C8H9BO5 in #2 was studied in r²SCAN+rVV10, where its VB1–VB2 splitting equals 0.02 eV.
Fr2 Gd6 N2 Te7 in #12 was studied in r²SCAN+rVV10, where its ΔH_f equals -1.72 eV atom⁻¹.
Within HSE06, bromine at the oxygen position (BrO) in a-Sc40O60 (site-to-site average) (remark: this method missed its lab check; a learned potential made the glass; only 2 of 5 sites gave a value) is found to have a vertical charge transition level above the VBM, charge -1 to 0 of 4.36 eV and a vertical charge transition level below the CBM, charge -1 to 0 of 1.13 eV.
Within r²SCAN, the (110) facet of N4 Nb2 Ta1 Ti1 in #99 (6.5 Å thin film) is found to have a mean NN distance of 2.085 Å, a distance between the top and bottom atomic planes of the slab of 4.614 Å and a minimum distance between any two atoms of 1.990 Å.
Ba1 Br6 K2 Mn1 in #14 was studied in r²SCAN+U+rVV10, where its Mn local moment equals 4.57 Bohr magnetons.
Nb1 V1 in #25 was studied in PET-OMat-S (machine-learned potential), where its ΔH_f equals 0.07 eV atom⁻¹.
Bi1 Sc5 in #65 was studied in r²SCAN, where its worst-axis ρ_0λ equals 27.5 ×10⁻¹⁶ Ω m² and its transport spin polarization equals -5 %.
TiVMo2O6 in R3 was studied in r²SCAN (remark: doubtful), where its calculated band gap equals 0.00 eV.
Tellurium at the arsenic position next to tellurium at the arsenic position (TeAs–TeAs) in cubic AlAs was studied in r²SCAN (remark: the host may rearrange around Te_As–Te_As(0)), where its (2+/0) charge transition level above the VBM equals 1.70 eV.
Within r²SCAN, Li8 Pu1 S6 in #148 is found to have a N_v at 300 K of 3.5e+19 per cm³, a splitting between the top valence band and the next same-spin band of 0.19 eV and an energy offset to the valence-band maximum of the other spin channel of 0.60 eV.
The (21-31) facet of Ru1 Sc2 Zn3 in #166 was studied in r²SCAN, where its vacuum work function equals 3.60 eV.
Within r²SCAN, LaIrSi in P21/c is found to have an interband contribution to ε_2 at 3 eV of 16 and an interband contribution to ε_2 at 5 eV of 9.4.